Within r2SCAN+SOC, monoclinic Tl2Cs2Se3 (space group C2/m, No. 12) is found to have a spin splitting of the valence band of 0.00 meV, a valence-band spin-splitting constant of 0.00 eV Å, a spin splitting Δ_CB of 0.00 meV and a spin-splitting coefficient α for conduction electrons of 0.00 eV Å.
Within DFT (LDA), tetragonal TiHgCu2S4 (space group I-42m, No. 121) (+2.25% axial strain in the [100] direction) (remark: doubtful: the gap is so narrow that the bands may be inverted) is found to have an electron effective mass of 0.65 m_e.
monoclinic Pb2Ca2KRb3 (space group Pm, No. 6) ((100) plane strained biaxially by +1%) was studied in DFT-r2SCAN, where its length of lattice vector a equals 7.437 angstrom, its b-axis lattice constant equals 7.578 angstrom, its lattice parameter c equals 7.665 angstrom, its density equals 3.109 g cm⁻³, its ⟨d_NN⟩ equals 3.540 angstrom and its shortest center-to-vertex distance in the Rb coordination polyhedron equals 3.937 angstrom.
A neutral S vacancy in V7S8 (space group P-1) (site 2i at 0.17 0.55 0.24, S-rich) was studied in DFT-r2SCAN, where its formation energy of the unrelaxed defect equals 4.19 eV and its total magnetic moment change ΔM equals -0.1 μ_B.
Within DFT-r2SCAN, the 189Os Mössbauer spectrum of OsAsSe (space group P21/c) is found to have an Os isomer shift relative to a ¹⁸⁹Ir source of 0.67 mm/s.
Within r2SCAN+rVV10, cubic BiIrZr (space group F-43m, No. 216) is found to have a ΔE_f of -0.78 eV per atom.
Within r2SCAN+rVV10, Mn(NH2)2F2 (space group C2/m) is found to have a magnetic moment of 0.00 μ_B/atom.
Within r2SCAN+rVV10, R3m InGaZnO4(11-20) on P3121 Te(10-10) is found to have a separation work of 0.487 J m-2, a minimum distance across the interface d_min of 2.06 angstrom and an interfacial dipole energy of 0.282 eV.
Within DFT (LDA), orthorhombic B5P4Sb (space group Imm2, No. 44) is found to have a ΔE_f of -0.24 eV per atom.
Within DFT-r2SCAN, alpha-YSF (space group P4/nmm) is found to have an EFG V_zz (Y) of 2.26 ×10²¹ V/m², a (V_xx − V_yy)/V_zz at the Y site of 0.00, an EFG V_zz (S) of -2.75 ×10²¹ V/m², a (V_xx − V_yy)/V_zz at the S site of 0.00, a S quadrupolar coupling constant C_Q (absolute value) of 4.61 MHz and a highest zero-field quadrupole resonance frequency of the S nuclei of 2.31 MHz.
Within DFT-r2SCAN, cubic AmPuBa2O6 (space group Fm-3m, No. 225) is found to have an unsigned on-site spin magnetic moment (Pu, w/ SOC) of 3.37 μ_B and an unsigned on-site spin magnetic moment (Am, w/ SOC) of 4.36 μ_B.
Within DFT-r2SCAN, a (21-31)-oriented rhombohedral RhLa6O12 surface (space group R-3, No. 148) is found to have a γ_surf of 0.70 J m-2.
Within DFT-r2SCAN, tetragonal GaPt6Ni2 (space group P42/mnm, No. 136) is found to have an average volume per atom of 14.2 Å3/atom.
Within DFT-r2SCAN, monoclinic TaZr2Ca3N6 (space group C2/m, No. 12) is found to have an average volume per atom of 12.8 Å3/atom.
Within r2SCANh, tetragonal TaGaSr2O6 (space group I4/m, No. 87) is found to have a theoretical E_gap of 5.50 eV.
Within DFT-r2SCAN, Zr2TiRh5 (space group Pbam) is found to have a mean Bader atomic volume of zirconium of 12.2 Å^3, a mean Bader atomic volume of titanium of 9.3 Å^3 and a mean Bader atomic volume of rhodium of 18.3 Å^3.
trigonal NiZn2Li3Na3O6 (space group P31m, No. 157) was studied in PBEsol+SOC, where its DOS near E_F (about ±0.4 eV) equals 0.254 states/eV per atom, its largest local magnetic moment (spin contribution) equals 1.441 μ_B and its largest single-atom μ_orb (magnitude) equals 0.365 μ_B.
Within DFT-r2SCAN, a (310)-oriented Pu2C3-type Th2C3 surface is found to have a γ_surf of 1.40 J m-2.
monoclinic Ir9In7S24 (space group C2/m, No. 12) (temperature: 300) was studied in r2SCAN+rVV10, where its LTC in the direction of easiest heat flow at 300 K from the phonon Boltzmann equation at the r2SCAN level equals 9.74 W/m-K, its isotropic average of the lattice thermal conductivity tensor at 300 K without isotopic disorder (phonon Boltzmann equation, r2SCAN meta-GGA) equals 8.75 W/m-K, its four-phonon scattering fraction for heat-carrying modes at 300 K from the Boltzmann transport equation with r2SCAN equals 4.6 %, its phonon mean free path at 50% cumulative lattice thermal conductivity at 300 K (BTE, r2SCAN) equals 181.1 nm, its κ_L along a at 300 K (BTE, r2SCAN) equals 6.95 W/m-K and its κ_L along b at 300 K (r2SCAN, phonon BTE) equals 9.55 W/m-K.
Within r2SCAN+rVV10, non-crystalline In5Se95 (remark: a learned potential made the glass) is found to have a high-frequency dielectric constant ε_∞ of 7.33 and a static relative permittivity of 10.3.
tetragonal Zn2AuCu (space group I-4m2, No. 119) was studied in DFT-r2SCAN, where its average interband ε₂ between 800 and 2500 nm equals 31.
La2Ni3IrGe4 (space group P4mm) was studied in DFT-r2SCAN, where its reflectance at 450 nm equals 37 %, its reflectance at 550 nm equals 49 %, its reflectance at 633 nm equals 53 % and its reflectance at 650 nm equals 53 %.
Within DFT-r2SCAN, tetragonal Ag2LaSi2 (space group P4/nmm, No. 129) is found to have a La 5d PDOS at E_F (states/eV/La atom) of 0.45, a La 4f PDOS at E_F (states/eV/La atom) of 0.085, an Ag 4d PDOS at E_F (states/eV/Ag atom) of 0.087 and a Si 3p PDOS at E_F (states/eV/Si atom) of 0.36.
Hf on Si's site in Si2ON2 (space group Cmc21) was studied in r2SCAN with HSE06 band edges, where its number of unpaired electrons (q = +1) equals 1, its number of unpaired electrons (q = 0) equals 0.00 and its number of unpaired electrons (q = -2) equals 0.00.
Within DFT-r2SCAN, orthorhombic Ga2Pd5Ba (space group Immm, No. 71) is found to have a shear elastic modulus of 39.6 GPa, an elastic modulus (E) of 105 GPa, a transverse contraction ratio of 0.32, a density of 9.06 g cm⁻³, an inverse volume compressibility of 98.9 GPa and an A_U of 0.31.
BaCoV2O8 (space group P-3) was studied in DFT-HSE06, where its theoretical E_gap equals 2.74 eV.
Within DFT-r2SCAN, pre-perovskite TiPbO3 is found to have a clamped-ion dielectric permittivity ε(∞) of 5.31, a phonon contribution to the static permittivity of 39.8, a refractive index of 2.30, a birefringence Δn of 0.029, a normal-incidence reflectance below the band gap of 0.156 and an electronic contribution to the polarizability of 10.4 Å³ per formula unit. In the lab, TiPbO3 (P4mm) shows an electronic permittivity of 6.25. In the lab, TiPbO3 (tetragonal, P4mm) shows a refractive index of 2.75 (at 589 nm).
tetragonal Sn2ZnY (space group P4/nmm, No. 129) was studied in DFT-r2SCAN, where its Y root mean square displacement (1D RMSD) at 298 K equals 0.096 angstrom, its Zn root mean square displacement (1D RMSD) at 298 K equals 0.198 angstrom and its Sn root mean square displacement (1D RMSD) at 298 K equals 0.159 angstrom.
zinc-blende AlAs (space group F-43m) was studied in DFT-r2SCAN, where its static dielectric constant equals 10.2. When it is measured, the static permittivity is 10.06 (zincblende).
Within DFT-HSE06, S incorporated on the As sublattice in tetragonal Al3CuAs2Se2 (space group P-4m2, No. 115) (1/8 substitution) (remark: doubtful: it includes the strain energy of another functional's geometry) is found to have a ΔE_sub of 0.85 eV.
Within r2SCAN shifted to the HSE06 gap, rhombohedral Mg2PSe (space group R3m, No. 160) is found to have a refractive index in the long-wavelength limit of 2.68, a clamped-ion dielectric permittivity ε(∞) of 7.19, a refractive index at 589 nm of 2.91, a long-wavelength refractive-index anisotropy of 0.284, a birefringence (λ = 589 nm) of 0.394 and a photon energy at which the direct absorption coefficient reaches 1 μm⁻¹ of 2.38 eV.
trigonal Zn4SSe3 (space group P3m1, No. 156) (pressure: 3 GPa) was studied in PET-OMat-S (machine-learned potential), where its lowest zone-centre optic mode frequency (negative when imaginary) equals 42.18 cm⁻¹.